r2SCAN + SOC predicts that Sr2B5O9(OH)·H2O (P1) has a r2SCAN Eg w/ SOC of 5.75 eV.
r2SCAN + SOC predicts that AsGe2NaO6 (C2/c) has a r2SCAN Eg w/ SOC of 3.68 eV.
r2SCAN + SOC predicts that GaAlSb2 (gallium aluminum antimonide) (P-4m2) has a r2SCAN Eg w/ SOC of 0.55 eV.
r2SCAN + SOC predicts that B3NO10Pb3 (Pnma) has a r2SCAN Eg w/ SOC of 3.40 eV.